Calculated properties

| compound | symmetry | theory | e-ph coupling constant | mean free path le of conduction electrons at 300 K [nm] |
|---|---|---|---|---|
| V2Nb2CN3 | Amm2 | r²SCAN | 0.342 | 4.455 |
| NbTa2Mo3 | Amm2 | r²SCAN | 0.337 | 11.61 |